Simulation summary

formula  space group  method  unit cell volume [Å³]  number of atoms in the cell  volume per atom [Å³]
RuAl2  P4/mmm  MS2  50.03  3  16.68